First-principles data

Within LDA, SrNbO2Te in P4/mmm is found to have a cell volume V (5 atoms) of 93.88 Å³.